Computed values

| formula | symmetry | case | theory | remark | result |
|---|---|---|---|---|---|
| Ba8Pd3Au | R-3m, No. 166 | - | r2SCAN+rVV10 | - | principal EFG component Vzz at the Pd site -1.86 ×10²¹ V/m²; Pd quadrupolar asymmetry parameter ηQ 0.91; modulus of the palladium nuclear quadrupole coupling e²Qq/h 29.7 MHz; highest Pd NQR frequency 7.97 MHz |
| MgCdGe2As4 | I-4, No. 82 | lithium dopant on a magnesium site, in the growth that favours it most | r2SCAN+rVV10 with HSE06 band edges | - | formation energy for EF in the middle of the band gap 0.52 eV |
| Sc3InAl2 | P4/mmm, No. 123 | - | DFT (r2SCAN) | - | bulk modulus B0 78 GPa |
| SmTiO3Cl | C2/m, No. 12 | hole carriers | r2SCAN + spin-orbit coupling | - | thermoelectric power at 300 K and a carrier density of 1e+18 cm⁻³ 794 μV/K; thermoelectric power at 300 K and a carrier density of 1e+19 cm⁻³ 595 μV/K; thermoelectric power at 300 K and a carrier density of 1e+20 cm⁻³ 397 μV/K; thermoelectric power at 300 K and a carrier density of 1e+21 cm⁻³ 198 μV/K |
| HgBeS2 | Pna21 | - | hybrid DFT (HSE06) | - | calculated min. direct gap 2.58 eV; calculated band gap with SOC 2.56 eV; calculated SOC-corrected minimum direct gap 2.56 eV |
| Cu2PtGa | P21/m, No. 11 | - | DFT (r2SCAN) | - | average Bader charge of Cu 0.11 e; average Bader charge of Pt -0.87 e; average Bader charge of Ga 0.64 e |
| cobalt(II) carbonate | Pnma, No. 62 | at 600 K | r2SCAN+U | - | κL,a 3.2 W/(m·K); b-axis lattice thermal conductivity 3.7 W/(m·K); c-axis lattice thermal conductivity 3.1 W/(m·K) |
| BaCaSnF8 | Cm, No. 8 | - | PET-MAD-S 1.6 (machine-learned potential) | - | volume 16.0 Å³/atom |
| VPd12Bi3 | P4/mmm, No. 123 | - | DFT (r2SCAN) | - | V magnetic moment 1.96 μB |
| BaPtIrSi2 | I-4m2, No. 119 | - | MS0 | - | volume 21.0 Å³/atom |
| TiMo2Ge6 | C222 | - | DFT (r2SCAN) | - | Drude plasma energy ħΩ_p 1.95 eV; rms Fermi velocity ⟨v_F²⟩^(1/2) 2.62 ×10⁵ m/s; interconnect figure of merit ρλ 37.5 ×10⁻¹⁶ Ω m²; lowest free-carrier plasma energy 1.94 eV; largest intraband plasma frequency 1.95 eV; figure of merit ρλ along the optimal transport axis 34.8 ×10⁻¹⁶ Ω m² |
| Cr5NiPt2N2 | I4/mmm, No. 139 | - | DFT (PBEsol) | doubtful | volume 11.0 Å³/atom |
| PdZn2In | Cmcm, No. 63 | - | DFT (r2SCAN) | - | Pd 4d projected DOS at the Fermi level (states/eV per Pd atom) 0.15; Zn 3d projected DOS at the Fermi level (states/eV per Zn atom) 0.006; In 5s projected DOS at the Fermi level (states/eV per In atom) 0.13; In 5p projected DOS at the Fermi level (states/eV per In atom) 0.35 |
| SrMg5Bi4 | P-3m1, No. 164 | hole carriers | HSE06 + spin-orbit coupling | - | thermoelectric power at 600 K and a carrier density of 1e+18 cm⁻³ -82 μV/K; thermoelectric power at 600 K and a carrier density of 1e+19 cm⁻³ -55 μV/K; thermoelectric power at 600 K and a carrier density of 1e+20 cm⁻³ 95 μV/K |
| Sc5Ag4Al | P4/mmm, No. 123 | +0.75% biaxial strain in the (100) plane | DFT (PBEsol) | - | DOS near EF (about ±0.2 eV) 0.768 states/eV per atom; strain-induced change in total energy 0.487 meV per atom; avg. in-plane stress (+ = tension) 0.612 GPa |
| ZrNi2Si2(100) | I4/mmm, No. 139 | 11.2 Å film | mBEEF | - | DOS near EF (about ±0.2 eV) 0.701 states/eV per atom |
| Pd12Au3Zn | P4/mmm, No. 123 | - | DFT (r2SCAN) | - | net μ_spin (SOC) 0.00 μB per formula unit |
| Ca2Pd3P | R-3m | - | DFT (r2SCAN) | - | bulk modulus B0 102 GPa |
| LiBiMnF6 | P-31c | - | r2SCAN+U | - | average spin moment per Mn atom including induced moments 5 μB |
| Ta2FeB2 | P4/mbm, No. 127 | - | DFT (r2SCAN) | - | ρ_calc 12.96 g/cm^3; decomposition energy (negative if stable) -10 meV per atom; cohesive energy 7.31 eV/atom; density of states at the Fermi level 0.33 per eV per atom |
| ScTiNbAu | P4mm, No. 99 | - | DFT (r2SCAN) | - | E_form -0.28 eV/atom |
| Ta5Nb4In2 | C2/m, No. 12 | - | DFT (r2SCAN) | - | Drude plasma energy ħΩ_p 3.52 eV; rms Fermi velocity ⟨v_F²⟩^(1/2) 3.03 ×10⁵ m/s; interconnect figure of merit ρλ 13.2 ×10⁻¹⁶ Ω m²; lowest free-carrier plasma energy 2.25 eV; largest intraband plasma frequency 4.94 eV; figure of merit ρλ along the optimal transport axis 7.04 ×10⁻¹⁶ Ω m² |
| K4Mn3F10 | I4/mmm, No. 139 | - | r2SCAN+U | - | mh* (ab plane) 28 m₀ |
| Ni2VO3(PO4) | Cm, No. 8 | - | r2SCAN+U and HSE06 | - | maximum squared thickness-shear coupling factor 6.5 %; maximum e31,f of a clamped film 0.91 C/m²; energy-harvesting figure of merit FOM_max 6.4 GPa |